First-principles data

Formula & Theory & Net magnetic moment [μB per formula unit] \\
\hline
β-Mn$_3$Al$_9$Si & DFT-r2SCAN & 5.32 \\
full-Heusler MnCo$_2$Sn & DFT-PBEsol & 5.02 \\